{"formula": "LuIrSi", "sg": "No. 62", "xc": "DFT (r2SCAN)", "calculated band gap [eV]": 0.00}